Computed values

Crystal; Space group; Functional; Remark; Maximum zone-center phonon frequency (no LO-TO splitting) [cm⁻¹]
Ca2SiO4; Pna21; r2SCAN meta-GGA; without LO-TO splitting; 972